Computed values

formula & symmetry & method & result \\
\hline
Na5Zr2F13 & C2/m & r2SCAN & mass density 3.42 g cm⁻³; energy relative to competing phases -13 meV/atom; cohesive energy 5.00 eV atom⁻¹ \\
AgAuSr$_{2}$ & Amm2, no. 38 & r2SCAN & volume per atom 30.4 Å^3/atom \\
cadmium(II) chloride & Pnnm, no. 58 & PBEsol & bulk modulus 33 GPa \\
NaScSe$_{2}$ & R-3m, no. 166 & PW91 & directionally averaged hole effective mass (harmonic mean) 0.369 m_e \\